DFT results

calcium iron carbide CaFeC (space group #129) / WC / volume of the conventional unit cell: 94.47 Å³ / number of atoms in the cell: 6
rock-salt calcium sulphide (space group #225) / PET-MAD-S 1.6 (machine-learned potential) / unit cell volume (8 atoms): 185.8 Å³
PdPTe (space group Cm) / DFT-LDA / unit-cell volume (Z = 2): 115.2 Å³ / volume per atom: 19.20 Å³
ordered NiSi0.5Ge0.5 (space group #26) / PET-OMat-S (machine-learned potential) / unit cell volume: 103.1 Å³ / number of atoms in the cell: 8
intermetallic Mg3Ir2PtIn3 (space group #189) / r²SCAN / cell volume (9 atoms): 159.2 Å³ / volume per atom: 17.69 Å³
CaBa2Na3P2Sb (space group #38) / MACE-MPA-0 (machine-learned potential) / unit cell volume (Z = 2): 515.1 Å³
intermetallic BaCa2Ga (space group #63) / r²SCAN / unit cell volume (Z = 4): 604.3 Å³ / volume per atom: 37.77 Å³
mercury cadmium sulfide HgCdS2 (space group #160) / Stillinger-Weber (force field) / volume of the conventional unit cell (hexagonal axes): 299.8 Å³ / number of formula units Z: 3
TaMoFe4 (space group P-3m1) / PET-OMat-S (machine-learned potential) / cell volume (12 atoms): 150.7 Å³ / volume per atom: 12.56 Å³
PbTi2C MAX phase / r²SCAN / unit cell volume (Z = 2): 124.6 Å³
titanium ruthenium silicide TiRuSi (space group #107) / optB88-vdW / conventional cell volume: 85.33 Å³ / number of atoms in the cell: 6
LuAlO3 (space group P21/m) / GGA-PBEsol / unit cell volume (10 atoms): 126.5 Å³
CdHg2Cs2Se3S (space group #12) / r²SCAN / unit cell volume (Z = 4): 1170 Å³
cesium lithium copper bromide CsLi2Cu2Br6 (space group #2) / r2SCAN+rVV10 / conventional cell volume (Z = 1): 291.8 Å³
intermetallic Co7Cu3 (space group #38) / PET-OMat-S (machine-learned potential) / conventional cell volume: 222.5 Å³ / number of atoms in the cell: 20
La2Nb3O8S2 (space group Pnnm) / r²SCAN / unit cell volume: 897.6 Å³ / number of formula units Z: 4
yttrium rhodium selenide Y6RhSe5 (space group #12) / r²SCAN / cell volume (24 atoms): 585.1 Å³ / volume per atom: 24.38 Å³
Cd2Zn6SeSTe6 (space group Cm) / HSE / volume of the conventional unit cell: 912.1 Å³ / number of atoms in the cell: 32 / volume per atom: 28.50 Å³
yttrium zinc nitride Y4ZnN3 (space group #194) / r²SCAN / unit cell volume: 274.7 Å³ / number of formula units Z: 2
lanthanum zinc silicide La3Zn3Si2 (space group #63) / r²SCAN / unit-cell volume (Z = 4): 769.6 Å³
magnesium lanthanum rhodium silicide MgLaRhSi2 (space group #22) / HSE / unit cell volume (20 atoms): 373.0 Å³ / volume per atom: 18.65 Å³
barium palladium germanide BaPd2Ge (space group #166) / r²SCAN / cell volume V (hexagonal axes, 12 atoms): 281.8 Å³
thallium titanium selenide TlTi5Se8 (space group #12) / GFN1-xTB (tight binding) (remark: doubtful: it relaxed to a cell whose proportions differ from the given one's by over 8%) / volume of the unit cell: 564.3 Å³ / number of formula units Z: 2
lead strontium zirconium oxide PbSrZr2O6 (space group #123) / GGA-PBEsol / volume of the conventional unit cell: 141.4 Å³ / number of atoms in the cell: 10
β-quartz germanium oxide / rigid-ion Morse (force field) / volume of the conventional unit cell: 153.8 Å³ / number of formula units Z: 3
Ir2GaSb (space group P-6m2) / PET-OMAD-S (machine-learned potential) / cell volume V: 70.86 Å³ / number of atoms in the cell: 4 / volume per atom: 17.71 Å³
NaMnW2O8 (space group P-1) / r²SCAN / unit cell volume: 282.5 Å³ / number of formula units Z: 2 / volume per atom: 11.77 Å³
CrB-type strontium monosilicide / r²SCAN / unit cell volume (Z = 4): 221.4 Å³
barium manganese oxide Ba2Mn2O5 (space group #74) / r2SCAN+U / cell volume V (36 atoms): 532.4 Å³ / volume per atom: 14.79 Å³
InAl2As2Bi (space group Pm) / r²SCAN / cell volume V (12 atoms): 328.4 Å³
TiZnP2O8 (space group #12) / r²SCAN / unit cell volume: 270.9 Å³ / number of atoms in the cell: 24 / volume per atom: 11.29 Å³
Zn3AuPdRhZr3 (space group #174) / r²SCAN / conventional cell volume (Z = 1): 156.4 Å³